DFT results

When ZnSe (F-43m) is measured, the thermal conductivity is 0.19 W/(cm K) (298 K). DFT (PBEsol) gives zinc-blende ZnSe in F-43m a mean lattice thermal conductivity at 300 K of 19.48 W/(m K) and a mean lattice thermal conductivity at 300 K with a single isotope of each element of 20.52 W/(m K).
PET-MAD-S 1.6 (machine-learned potential) predicts that MgZn<sub>3</sub>Te<sub>4</sub> in I-42m has a mean lattice thermal conductivity at 300 K of 16.82 W/(m K), a lattice thermal conductivity across the c axis at 300 K of 17.29 W/(m K), a lattice thermal conductivity along the c axis at 300 K of 15.89 W/(m K) and a mean lattice thermal conductivity at 300 K with a single isotope of each element of 17.50 W/(m K).